Compound & Space group & Case & Functional & Remark & Result \\
\hline
Sr3GaN3 & Pnma & - & r²SCAN shifted to the HSE06 gap & - & calculated energy difference ΔE (absorption onset minus band gap) 0.05 eV; photon energy hν at the 10 per micron onset of direct absorption 3.00 eV; direct absorption coefficient at 589 nm 0.75 per μm; η_max of an ideal 0.5 μm thick solar cell (direct transitions only) 19.4 % \\
MnPtSe3S & Pm & - & PBEsol+DMFT & - & largest persistent d-electron local moment in the paramagnet 3.387 μB; largest equal-time local magnetic moment of any d shell 3.597 μB \\
SrAu2Ge2 & P4/nmm & - & r2SCAN & - & spectral width of the hyperbolic regime 0.00 eV; average interband contribution to Im(ε) in the 800–2500 nm range 32 \\
NbRh8 & I4/mmm & - & PET-OMat-S (machine-learned potential) & - & ΔH_f -0.2 eV atom⁻¹ \\
Ba4PtTi2O10 & Cmce & - & r2SCAN & - & barium 5p occupation number per atom 5.9; occupied Ba 5p band center relative to the valence band maximum -11.30 eV; platinum 5d occupation number per atom 7.6; occupied Pt 5d band center relative to the valence band maximum -3.73 eV; titanium 3d occupation number per atom 2.0; occupied Ti 3d band center relative to the valence band maximum -3.47 eV \\
KErS2 & R-3m & - & r²SCAN+rVV10 & - & phonon free energy at 50 K 32 meV per atom; phonon free energy at 100 K 29 meV per atom; phonon free energy at 200 K 10 meV per atom; phonon free energy at 298 K -19 meV per atom; phonon free energy at 600 K -150 meV per atom; phonon free energy at 1000 K -383 meV per atom \\
SrZnO2 & Pnma & zinc-site lithium, in the growth that favours it most & r²SCAN with HSE06 band edges & further charges may be stable & ΔH_f (E_F = E_VBM + E_g/2) -0.13 eV \\
SrSi7N10 & Pc & CB electrons & HSE06 with spin–orbit coupling & - & Seebeck coefficient at 300 K and a carrier concentration of 1e+18 cm⁻³ -397 μV K⁻¹; Seebeck coefficient at 300 K and a carrier concentration of 1e+19 cm⁻³ -207 μV K⁻¹; Seebeck coefficient at 300 K and a carrier concentration of 1e+20 cm⁻³ -65 μV K⁻¹; Seebeck coefficient at 300 K and a carrier concentration of 1e+21 cm⁻³ -28 μV K⁻¹ \\
Mg3Rh3Zn2B & P-62m & - & r2SCAN & - & real dielectric function ε_1(633 nm) 3.2; imaginary dielectric function ε_2(633 nm) 20 \\
TeO3 & R-3c & tellurium-site nickel & r²SCAN with HSE06 band edges & - & PL FWHM (300 K, hole capture, initial charge -1) 0.39 eV \\
W3Ni4Pt2 & Immm & - & r2SCAN & - & density 16.41 g/cm³; cohesion energy 6.13 eV atom⁻¹; density of states at the Fermi energy 0.58 per eV per atom \\
RhSe & R3m & - & r2SCAN & - & rhodium 4d occupation number per atom 8.2; Rh 4d-band center vs. E_F (occupied states) -2.53 eV; selenium 4p occupation number per atom 4.2; Se 4p-band center vs. E_F (occupied states) -4.56 eV \\